DFT results

Crystal; Space group; Theory; Result
rhombohedral Sc4Ni2RhGa; #166; DFT-r2SCAN; "number of 4s electrons per gallium atom in filled states 1.3; normalized first moment of the occupied Ga 4s projected density of states about EF -6.75 eV; number of 4p electrons per gallium atom in filled states 2.8; normalized first moment of the occupied Ga 4p projected density of states about EF -2.39 eV"
C12H13N3O2S; P-1; r²SCAN+rVV10; "number of 2p electrons per nitrogen atom in filled states 3.8; DOS-weighted average of E − E_VBM over occupied N 2p states -5.13 eV; number of 3p electrons per sulfur atom in filled states 1.4; DOS-weighted average of E − E_VBM over occupied S 3p states -7.87 eV"
orthorhombic Pr7Ni2Si5; #62; DFT-r2SCAN; "number of 5d electrons per praseodymium atom in filled states 2.2; normalized first moment of the occupied Pr 5d projected density of states about EF -1.81 eV; number of 3d electrons per nickel atom in filled states 8.8; normalized first moment of the occupied Ni 3d projected density of states about EF -1.94 eV; number of 3p electrons per silicon atom in filled states 3.1; normalized first moment of the occupied Si 3p projected density of states about EF -2.04 eV"
tetragonal CrFePt14; #123; DFT-r2SCAN; "number of 3d electrons per chromium atom in filled states 4.9; normalized first moment of the occupied Cr 3d projected density of states about EF -2.17 eV; number of 3d electrons per iron atom in filled states 6.3; normalized first moment of the occupied Fe 3d projected density of states about EF -4.04 eV; number of 5d electrons per platinum atom in filled states 8.9; normalized first moment of the occupied Pt 5d projected density of states about EF -3.49 eV"
rhombohedral Sc8Ge3Te4Se; #166; DFT-r2SCAN; "number of 5s electrons per tellurium atom in filled states 1.7; normalized first moment of the occupied Te 5s projected density of states about EF -12.33 eV; number of 5p electrons per tellurium atom in filled states 4.7; normalized first moment of the occupied Te 5p projected density of states about EF -3.94 eV; number of 4p electrons per selenium atom in filled states 4.8; normalized first moment of the occupied Se 4p projected density of states about EF -4.90 eV"
cubic Ni7Ge; #225; DFT-r2SCAN; "number of 3d electrons per nickel atom in filled states 8.8; normalized first moment of the occupied Ni 3d projected density of states about EF -2.23 eV; number of 4s electrons per germanium atom in filled states 1.5; normalized first moment of the occupied Ge 4s projected density of states about EF -10.06 eV; number of 4p electrons per germanium atom in filled states 3.1; normalized first moment of the occupied Ge 4p projected density of states about EF -5.24 eV"
triclinic Ag2PdAlF6; #2; DFT-r2SCAN; "number of 4d electrons per silver atom in filled states 9.9; DOS-weighted average of E − E_VBM over occupied Ag 4d states -1.95 eV; number of 4d electrons per palladium atom in filled states 8.9; DOS-weighted average of E − E_VBM over occupied Pd 4d states -1.12 eV; number of 3p electrons per aluminum atom in filled states 0.5; DOS-weighted average of E − E_VBM over occupied Al 3p states -6.09 eV"
Cu2NiAsO6; C2/c; r²SCAN+U; "number of 4p electrons per arsenic atom in filled states 1.2; DOS-weighted average of E − E_VBM over occupied As 4p states -5.56 eV; number of 2p electrons per oxygen atom in filled states 5.0; DOS-weighted average of E − E_VBM over occupied O 2p states -3.25 eV"
triclinic Cu4O(AsO4)2; #2; r²SCAN+U; "number of 2p electrons per oxygen atom in filled states 5.1; DOS-weighted average of E − E_VBM over occupied O 2p states -2.99 eV"
rhombohedral Ni2PdCu3; #166; DFT-r2SCAN; "number of 3d electrons per nickel atom in filled states 8.8; normalized first moment of the occupied Ni 3d projected density of states about EF -1.80 eV; number of 4d electrons per palladium atom in filled states 9.5; normalized first moment of the occupied Pd 4d projected density of states about EF -3.32 eV; number of 3d electrons per copper atom in filled states 9.8; normalized first moment of the occupied Cu 3d projected density of states about EF -2.69 eV"
CaGa2Al2; P4/nmm; DFT-r2SCAN; "number of 4s electrons per gallium atom in filled states 1.1; normalized first moment of the occupied Ga 4s projected density of states about EF -6.98 eV; number of 4p electrons per gallium atom in filled states 2.6; normalized first moment of the occupied Ga 4p projected density of states about EF -3.38 eV; number of 3p electrons per aluminum atom in filled states 2.2; normalized first moment of the occupied Al 3p projected density of states about EF -3.93 eV"
tetragonal PrNi9In2; #127; DFT-r2SCAN; "number of 5d electrons per praseodymium atom in filled states 2.5; normalized first moment of the occupied Pr 5d projected density of states about EF -2.80 eV; number of 3d electrons per nickel atom in filled states 8.8; normalized first moment of the occupied Ni 3d projected density of states about EF -2.06 eV; number of 5s electrons per indium atom in filled states 1.2; normalized first moment of the occupied In 5s projected density of states about EF -6.66 eV"
orthorhombic Sc2Zn4Al3; #64; DFT-r2SCAN; "number of 3d electrons per scandium atom in filled states 2.0; normalized first moment of the occupied Sc 3d projected density of states about EF -1.56 eV; number of 3d electrons per zinc atom in filled states 9.9; normalized first moment of the occupied Zn 3d projected density of states about EF -7.79 eV; number of 3p electrons per aluminum atom in filled states 3.0; normalized first moment of the occupied Al 3p projected density of states about EF -3.43 eV"
AgOs2O2Br6; Cm; r²SCAN+rVV10; "number of 4d electrons per silver atom in filled states 9.9; normalized first moment of the occupied Ag 4d projected density of states about EF -2.36 eV; number of 5d electrons per osmium atom in filled states 6.0; normalized first moment of the occupied Os 5d projected density of states about EF -3.52 eV; number of 2p electrons per oxygen atom in filled states 4.7; normalized first moment of the occupied O 2p projected density of states about EF -5.90 eV"
monoclinic C11H12F3NO2; #4; r²SCAN+rVV10; "number of 2p electrons per nitrogen atom in filled states 2.5; DOS-weighted average of E − E_VBM over occupied N 2p states -6.79 eV; number of 2p electrons per fluorine atom in filled states 5.2; DOS-weighted average of E − E_VBM over occupied F 2p states -5.84 eV"
tetragonal Ti5Co4Ag; #123; DFT-r2SCAN; "number of 3d electrons per titanium atom in filled states 2.9; normalized first moment of the occupied Ti 3d projected density of states about EF -2.11 eV; number of 3d electrons per cobalt atom in filled states 7.8; normalized first moment of the occupied Co 3d projected density of states about EF -2.61 eV; number of 4d electrons per silver atom in filled states 9.7; normalized first moment of the occupied Ag 4d projected density of states about EF -5.32 eV"